DFT results

Mg3Hf3Zr (P63/m), (0001) surface, 9.9 Å film by N12 -> calculated energy band gap 0.00 eV